Calculated properties

According to r2SCAN+SOC, holes in PbSe [Cmcm, orthorhombic] (remark: The undoped crystal's own electrons and holes change the coefficient by 10 μV/K or more up to 10¹⁹ per cm³ at 900 K, and the second set's often at heavier doping and lower temperature too. Those values hang on the gap, and on giving electrons and holes the same relaxation time. r2SCAN usually makes a gap too narrow. HSE06 gives these bands a gap of 0.88 eV) has a (S²σ/τ)_max at T = 300 K of 21 ×10¹⁰ W/(m K² s), a (S²σ/τ)_max at T = 600 K of 52 ×10¹⁰ W/(m K² s) and a (S²σ/τ)_max at T = 900 K of 97 ×10¹⁰ W/(m K² s). At the HSE06+SOC level, the AlN–AlxGa1−xN (x = 0.3125) heterointerface, strained to Al0.25Ga0.75N (0001) shows a conduction band offset Ec(Al0.3125Ga0.6875N) − Ec(AlN) of -1.02 eV, a calculated energy gap of AlN of 5.22 eV and a calculated energy gap of Al0.3125Ga0.6875N of 3.87 eV. According to r2SCAN+rVV10, ThSe [Fm-3m] has a volume-specific absorption cross-section σ_abs/V of a small sphere in H₂O (400–700 nm) of 38 μm²/μm³ and a volume-specific absorption cross-section σ_abs/V of a small sphere in H₂O (700–1350 nm) of 3.5 μm²/μm³. At the HSE06 level, FeCsI4 [P21/c, monoclinic] shows a magnitude of the largest Fe magnetic moment within atomic spheres of 3.87 Bohr magnetons and a magnitude of the largest I magnetic moment within atomic spheres of 0.13 Bohr magnetons. According to PBE+D3, C15 TaCo2 [Fd-3m] has a formation enthalpy of -0.25 eV/atom. At the r2SCAN+U level, IrAlMnO6 [P-31c, trigonal] shows a shear modulus G of 106 GPa, an elastic modulus (E) of 261 GPa, a negative ratio of transverse to axial strain of 0.23, a crystallographic density Dx of 7.16 g/cm3, a bulk modulus under hydrostatic loading of 160 GPa and an AU of 0.53. According to r²SCAN, CaSeO4 [Cmcm] has an effective mass of holes in the a direction of 1.9 m_e, a mh* along b of 4.5 m_e and a mh* (∥ c) of 9.8 m_e. At the r²SCAN level, AlCa2Si3 [Imm2, orthorhombic] shows an elastic tensor component C44 of 50.9 GPa, an elastic tensor component C55 of 46.9 GPa and an elastic tensor component C66 of 47.6 GPa. According to r2SCAN+rVV10 shifted to the HSE06 gap, C26H36N4O6 [P-1, triclinic] has a threshold energy for direct absorption of 1 per micrometer of 4.86 eV, a calculated absorption onset energy minus bandgap of 0.06 eV, a threshold energy for direct absorption of 10 per micrometer of 5.03 eV, a direct optical absorption coefficient α at λ = 589 nm of 0.00 per μm and an ideal PCE at 0.5 μm absorber thickness (direct transitions only) of 0.0 %. According to r²SCAN, MoN2 [P-6m2, hexagonal] (T = 600 K) has a κL of 72 W/(m·K), an isotopically pure κph of 85 W/(m·K), a lattice thermal conductivity at a grain size of 100 nm of 34 W/(m·K), a phononic thermal diffusivity of 19 mm²/s, a heat capacity at constant volume (Cv) of 3.76 MJ/(m³ K) and a heat-capacity-weighted relative anharmonic linewidth (% of phonon frequency) of 0.61. According to r²SCAN, Rb 3d core electrons in InSc2Rb2Te6 [C2/m, monoclinic] (reference: rubidium, in space group 229) has a binding energy below the Fermi energy of 110.18 eV, a XPS chemical shift of -1.82 eV, an initial-state contribution to the binding energy shift of -2.31 eV and a final-state contribution to the core-level shift of 0.49 eV. At the r²SCAN level, ZnCuPdLa [R3m, rhombohedral] (biaxial ε∥ = -1.2%, (11-20) plane) shows a softest optical mode frequency at q = 0 (negative if unstable) of 82.26 cm⁻¹. According to r2SCAN+rVV10, Cd2HgTe3 [Cc, monoclinic] has a constant-volume specific heat (Cv, 298 K) of 0.181 kJ/(kg K). According to r²SCAN, SrPd3 [R-3m] has a colour parameter L* of 80, a CIELAB a* (+ red, − green) of -1, a b* value of 5 and a C*ab of 6. At the r²SCAN level, the FeV20Si4C7 (201) surface [Cmm2, orthorhombic] shows a surface energy per unit area of 2.70 J/m². At the r2SCAN+U level, Rb3Sr2UO6 [C2/m] shows a Vzz at the Sr nucleus of 8.63 ×10²¹ V/m², a quadrupole asymmetry parameter for strontium of 0.04, a Sr quadrupolar coupling magnitude of 63.6 MHz and a position of the highest-frequency peak in the strontium NQR spectrum of 10.6 MHz. According to r²SCAN, WAlInO6 [P-31c, trigonal] has a cell parameter a of 4.982 Å, a unit-cell edge length c of 9.186 Å, a crystallographic density Dx of 7.091 g/cm3, a nearest-neighbor distance averaged over all atoms of 1.932 Å, a shortest center-to-vertex distance in the Al coordination polyhedron of 1.897 Å and a longest Al bond length in the first coordination shell of 1.897 Å. According to r²SCAN, NiMnS4 [Imma] has a ρλ figure of merit along the worst transport axis of 262 ×10⁻¹⁶ Ω m². According to r2SCAN+SOC, PtNaIO6 [P-31c, trigonal] has a r2SCAN band gap with spin-orbit coupling of 2.51 eV. At the r2SCAN+rVV10 shifted to the HSE06 gap level, RbTmSnBr6 [P312] shows a refractive index at 589 nm (E ⊥ c) of 2.00 and a real part of the refractive index for E ∥ c at 589 nm of 1.92. At the r²SCAN level, Ti2Zr3Pb5O15 [Cmm2, orthorhombic] shows a max. electronic part of the linear EO coefficient r of 1.50 pm/V. According to r²SCAN, Al5Sc [Cmmm, orthorhombic] has a volume-specific absorption cross-section σ_abs/V of a small sphere in H₂O (400–700 nm) of 8.0 μm²/μm³ and a volume-specific absorption cross-section σ_abs/V of a small sphere in H₂O (700–1350 nm) of 2.8 μm²/μm³. At the r²SCAN level, PdSc6As2S3 [C2/m, monoclinic] shows a Vzz at the As nucleus of 1.01 ×10²¹ V/m², a quadrupole asymmetry parameter for arsenic of 0.75, an As quadrupolar coupling magnitude of 7.60 MHz and a position of the highest-frequency peak in the arsenic NQR spectrum of 4.14 MHz. According to r²SCAN, Ga2PtBa3 [Pnma, orthorhombic] has a crystallographic density Dx of 5.96 g/cm3, an E_hull (compound itself excluded from the hull) of 86 meV atom⁻¹, an atomization energy per atom of 3.48 eV/atom and a density of states at the Fermi energy of 0.89 per eV per atom. At the PBEsol level, HfNi5As [P4/mmm] shows a calculated VBM–CBM gap of 0.00 eV. At the HSE06+D3 level, C12H12Br2Cl2CuN2 [P-1, triclinic] (biaxial ε∥ = +3%, (001) plane) shows a net magnetization of 0.03 Bohr magnetons per atom. According to r²SCAN, AgCuCa [P21/c, monoclinic] has a reflectivity (450 nm) of 56 %, a reflectivity (550 nm) of 67 %, a reflectivity (633 nm) of 69 % and a reflectivity (650 nm) of 70 %. According to r²SCAN, amorphous Sr0.6Zr0.4O1.02N0.25 on GaN (remark: a learned potential made the glass) has an insulator density of 4.502 g/cm3 and a relative permittivity of the insulating film at optical frequencies of 3.883. According to r2SCAN shifted to the HSE06 gap, NaAuC2 [P4/mmm] has a calculated absorption onset energy minus bandgap of 1.09 eV, a threshold energy for direct absorption of 10 per micrometer of 3.17 eV, a direct optical absorption coefficient α at λ = 589 nm of 0.00 per μm and an ideal PCE at 0.5 μm absorber thickness (direct transitions only) of 3.5 %. At the r²SCAN level, ZrSc [C2/m, monoclinic] shows an orbital-resolved DOS at EF for Sc 3d (eV⁻¹ per Sc atom) of 1.16 and an orbital-resolved DOS at EF for Zr 4d (eV⁻¹ per Zr atom) of 0.91. At the r²SCAN level, the ZnBa4O (100) surface [Cmcm, orthorhombic] (10.2 Å slab) shows a calculated VBM–CBM gap of 0.00 eV. At the r²SCAN level, NpNaN2 [C2/m, monoclinic] shows a Pugh's ductility index (B/G) of 1.70, a longitudinal sound velocity vL of 4.28 km/s, a shear wave velocity of 2.46 km/s, an average elastic wave velocity vm of 2.73 km/s, a Debye characteristic temperature of 329 K and a theoretical minimum κL of 0.84 W/(m·K).